Task: estimate the DFT (PBEsol) result for rhombohedral Fe6SnSi (space group No. 166) (remark: another spin order may be lower).
Answer: net magnetic moment 10.48 μB per formula unit

Task: estimate the r2SCAN meta-GGA result for Ba3Ta6Si4O26 (space group P-62m).
Answer: total magnetic moment per formula unit 0.00 μB

Task: estimate the DFT-LDA result for hexagonal CsTiI3 (space group No. 194) (remark: other calculations of this phase find no net moment).
Answer: magnetic moment 1.39 μB/formula unit

Task: estimate the r²SCAN+U result for SnO2 (space group I-42d).
Answer: total spin moment per formula unit 0.00 μB

Q: What does r²SCAN+rVV10 give for rhombohedral LuSbO3 (space group No. 148)?
A: The net magnetic moment is 0.00 μB per formula unit.

Task: estimate the r2SCAN meta-GGA result for tetragonal Pb2VO4 (space group No. 139) (remark: other calculations of this phase find no net moment).
Answer: total magnetic moment 1.00 μB per formula unit

Q: What does DFT (PBE) give for orthorhombic YAu (space group No. 62)?
A: The net moment is 0.00 μB/formula unit.

Q: What does r2SCAN meta-GGA give for orthorhombic FeAsP (space group No. 31)?
A: The total spin moment is 0.00 μB per formula unit.